{"compound": "Cs2K7Br9", "space_group": "Amm2", "method": "r2SCAN+rVV10", "total magnetic moment [μB per formula unit]": 0.00}